{"formula": "GaIrMgSr", "sg": "R3m", "xc": "r2SCAN-L", "remark": "doubtful", "⟨vF⟩ [10⁵ m/s]": 4.388}
{"formula": "YScMg", "sg": "I4mm", "xc": "HSE06", "⟨vF⟩ [10⁵ m/s]": 2.801}
{"formula": "CV2", "sg": "P-3m1", "xc": "PBEsol", "remark": "doubtful", "⟨vF⟩ [10⁵ m/s]": 2.107}
{"formula": "half-Heusler CuMgSb", "xc": "LDA", "remark": "doubtful", "⟨vF⟩ [10⁵ m/s]": 7.031}